Computed values

r²SCAN+rVV10 predicts that Hf3Cu (space group P4/mmm) has a density of states within about 0.2 eV of the Fermi energy of 0.762 states/eV per atom and a mean Fermi velocity ⟨vF⟩ of 2.749 10⁵ m/s. r2SCAN predicts that LiNbSeS (space group P-3m1) has an energy above the convex hull of 10 meV/atom, an E_coh of 4.74 eV per atom and a density of 5.14 g/cc. revPBE+D3 gives chalcopyrite ZnSnP2 (space group I-42d) a bulk elastic modulus of 75 GPa. Experimentally, it has a bulk modulus of 69.4 GPa (chalcopyrite, 298 K). HSE06 predicts that AuCsTe (space group Cmcm) has a calculated band gap of 2.50 eV. r2SCAN gives Ti5Se8 (space group C2/m) a rigidity modulus of 42.7 GPa, an elastic modulus of 104 GPa, a Poisson's ratio ν of 0.21, a density of 5.31 g/cc, a bulk modulus of 59.8 GPa and an elastic anisotropy (universal index) of 0.15. evGW0@r²SCAN gives MgCdZn2Te4 (space group P-42m) a calculated minimum vertical band gap of 2.502 eV. r2SCAN gives AgHf2N (space group Cmcm) a product of resistivity and electron mean free path along the least favourable axis of 41.8 ×10⁻¹⁶ Ω m². r²SCAN+U gives MnAgNa2F8 (space group Cmmm) a largest on-site spin moment (sphere-integrated) of 2.49 Bohr magnetons. r²SCAN+rVV10 shifted to the HSE06 gap gives Pu2PaRb2Se6 (space group C2/m) a long-wavelength index of refraction of 2.16, an electronic contribution to the dielectric constant of 4.67, a n(589 nm) of 2.36, a Δn(λ → ∞) of 0.255, a double refraction for 589 nm light of 0.557 and an absorption threshold for vertical transitions at α = 1 μm⁻¹ of 2.23 eV. r2SCAN gives 3R-MoSeS (space group R3m) an average electronic permittivity εel of 12.60, a mean static relative permittivity εs of 12.9, an average polar phonon energy of 35 meV and a mean phonon energy of 31 meV. r²SCAN+U+rVV10 gives CoFrCl3 (space group P63/mmc) a bandgap pressure coefficient αP of -70.0 meV/GPa, a calculated volumetric deformation potential of the energy gap of 1.50 eV, a calculated volume deformation potential of the minimum direct band gap of 1.14 eV, a log-log slope of magnetic moment versus volume of 0.04 and a bulk modulus of 21.4 GPa. r²SCAN+rVV10 gives ThBiTe (space group P4/nmm) a bare conduction-electron plasma energy Ep of 4.36 eV, a minimum principal-axis bare plasma energy ħω_p,min of 1.29 eV, a lowest plasmon excitation energy of 15.70 eV, a solar-weighted absorptance of an optically thick sample of 52 %, a VLT (10 nm film) of 38 % and a hyperbolic window width of 0.85 eV. r²SCAN+U gives Mg2ZnMnO4 (space group I-42m) (at 600 K) a median mean free path of heat-carrying phonons of 32 nm, a median group velocity vg of the heat carriers of 3.8 km s⁻¹ and a median lifetime of heat-carrying phonons of 8.6 ps. r2SCAN predicts that Pd4CaSr2Sb3 (space group P-4m2) has a D(EF) with spin-orbit interaction of 0.46 per eV per atom. r2SCAN predicts that Ca7Mg3 (space group C2/m) has an enthalpy of formation of -0.02 eV per atom. HSE06 predicts that Mn6SiPo4 (space group I4/mmm) has a calculated smallest direct band-gap energy Eg,dir of 1.06 eV. PBEsol predicts that Fe substituting for Co (site 1 of 2) in Y5Co2Si (space group Fmmm) (1 in 8) has a substitutional energy of 0.45 eV. r2SCAN gives ZnPt2Mg8 (space group Immm) a volume-normalized absorption cross section of a small nanosphere in water (400–700 nm) of 16 μm²/μm³ and a volume-normalized absorption cross section of a small nanosphere in water (700–1350 nm) of 3.6 μm²/μm³. HSE06 predicts that Cs2Te5 (space group Cmcm) has a calculated smallest direct band-gap energy Eg,dir of 0.91 eV. MACE-MPA-0 (machine-learned potential) gives GaAlNi10As2 (space group I4/mmm) an isotropic shear modulus μ (Hill approximation) of 64.09 GPa, an isotropic Young's modulus in the Voigt–Reuss–Hill (VRH) scheme of 170.4 GPa, a largest normal-mode wavenumber at the simulation cell's Brillouin-zone center of 314.2 cm^-1, a ΔE_mix vs. P4/mmm Ni5GaAs and P4/mmm Ni5AlAs of -0.310 meV/atom, a Poisson's ratio νH in the Hill approximation of 0.329 and a longitudinal sound velocity vl (polycrystalline) of 5.595 km s⁻¹. r²SCAN+rVV10 predicts that C17H15NO2S (space group P-1) has a cell volume per atom of 9.7 Å3/atom. r²SCAN+rVV10 shifted to the HSE06 gap predicts that LiTl3Ce2S6 (space group C2/m) has a calculated E_onset − Eg of 0.35 eV, an absorption threshold for vertical transitions at α = 10 μm⁻¹ of 2.31 eV, a coefficient of direct absorption for 589 nm light of 5.2 per μm and a theoretical maximum power conversion efficiency of a 0.5 μm thick solar cell from direct absorption of 21.4 %. r²SCAN+rVV10 predicts that a cubic AlP(100)/orthorhombic Ag2O3(010) stack has a work of separation W_sep of 7.43 J/m^2, a d_min (film–substrate) of 1.55 Å and an interfacial dipole of -0.21 eV. r2SCAN gives NbInO3 (space group R-3) a net magnetization of 0.00 μB per atom. r2SCAN gives Hg3CrO4S2 (space group P21/c) a ⟨V_Bader⟩(Hg) of 21.8 Å3, a ⟨V_Bader⟩(Cr) of 7.3 Å3, a ⟨V_Bader⟩(O) of 16.0 Å3 and a ⟨V_Bader⟩(S) of 25.0 Å3. r2SCAN predicts that RhZrAs (space group F-43m) has an enthalpy of formation of -1.16 eV per atom. r²SCAN+SOC gives LaRh3Al2 (space group P6/mmm) an enthalpy of formation of -0.96 eV per atom. r2SCAN gives Ag2Pd3 (space group P4/mmm) (biaxially strained by +1% in the (001) plane) a density of states within about 0.2 eV of the Fermi energy of 0.769 states/eV per atom, an E(ε) − E(0) of 1.389 meV/atom and a mean in-plane stress σ∥ (positive = tensile) of 1.044 GPa. r2SCAN predicts that WNb2C3 (11-21) (space group P-62m) has a surface energy γ of 2.87 J/m^2. r2SCAN gives LaNiIn4 (space group Pmma) a La 5d PDOS at EF (states/eV/La atom) of 1.09, a La 4f PDOS at EF (states/eV/La atom) of 0.15, a Ni 3d PDOS at EF (states/eV/Ni atom) of 0.73, an In 5s PDOS at EF (states/eV/In atom) of 0.13 and an In 5p PDOS at EF (states/eV/In atom) of 0.25. HSE06 gives RbFe2Cl6 (space group C2) a calculated smallest direct band-gap energy Eg,dir of 1.83 eV. r²SCAN+rVV10 gives InS (space group R3m) a closest In–S contact distance of 2.61 Å.